First-principles data

HSE06 gives F8 Li2 Nb1 Sr1 (I-4, #82) a sizes of the largest moments within atomic spheres (Nb) of 0.56 μB.